Formula	Space group	Functional	Centroid of the Ca-projected phonon DOS [cm⁻¹]	Centroid of the Cr-projected phonon DOS [cm⁻¹]	Centroid of the Si-projected phonon DOS [cm⁻¹]	Centroid of the O-projected phonon DOS [cm⁻¹]
Ca3Cr2Si3O12	#230	r²SCAN+U	239	322	577	505